Calculated properties

U3Si (uranium silicide) in I4/mcm / r2SCAN / cell volume V 304.6 Å³ / number of atoms in the cell 16 / volume per atom 19.04 Å³
Cu6Ag intermetallic in I4/mmm / r2SCAN / cell volume V (Z = 2) 172.3 Å³
Tm6Fe2Cd in Immm / r2SCAN / cell volume V 875.9 Å³ / number of atoms in the cell 36
NaZnBeF5 in C2/c / r2SCAN / cell volume V 363.8 Å³ / number of atoms in the cell 32
ZnCd2STe2 in Cm / PET-OMAD-S (machine-learned potential) / cell volume V 343.8 Å³ / number of formula units Z 2
LiZrRuIn intermetallic in F-43m / r2SCAN / cell volume V 273.6 Å³ / number of formula units Z 4 / volume per atom 17.10 Å³
Na2S in P-62m / PBE / cell volume V (Z = 3) 194.0 Å³
Fe2BaGeSe6 in P21212 / r2SCAN / cell volume V 1188 Å³ / number of atoms in the cell 40
SnSi6C in Cm / PET-OMat-S (machine-learned potential) / cell volume V (Z = 2) 300.3 Å³
Li2CaNpSe4 (lithium calcium neptunium selenide) in P2/m / r2SCAN / cell volume V 189.8 Å³ / number of atoms in the cell 8 / volume per atom 23.73 Å³
Fr2HfCl6 in Fm-3m / r2SCAN / cell volume V (Z = 4) 1209 Å³ / volume per atom 33.57 Å³
RbY2InS4 (rubidium yttrium indium sulfide) in P-6m2 / rSCAN / cell volume V 210.9 Å³ / number of formula units Z 1
Sr2MnGaO5 in P4/mmm / r2SCAN+U / cell volume V 114.5 Å³ / number of formula units Z 1 / volume per atom 12.72 Å³
Ti4HCl in P2/m / revPBE / cell volume V (6 atoms) 88.65 Å³ / volume per atom 14.77 Å³
Cs2SrHgBi2 intermetallic in Pmc21 / r2SCAN / cell volume V (Z = 2) 591.1 Å³
PtRu2 intermetallic in P-3m1 / MACE-MPA-0 (machine-learned potential) / cell volume V 43.64 Å³ / number of formula units Z 1